{"compound": "zircon-type PrCrO4", "method": "r2SCAN", "unit cell volume (24 atoms) [Å³]": 338.9}
{"compound": "Mn3Fe2Co2", "space_group": "Cm", "method": "PBEsol", "unit cell volume [Å³]": 148.8, "number of formula units Z": 2}
{"compound": "orthorhombic Nb5Pt", "space_group": "Cmmm", "method": "PBEsol", "unit cell volume [Å³]": 203.9, "number of formula units Z": 2}
{"compound": "hexagonal Sc2CSb", "space_group": "P63/mmc", "method": "PBEsol", "unit cell volume (Z = 2) [Å³]": 139.8, "volume per atom [Å³]": 17.47}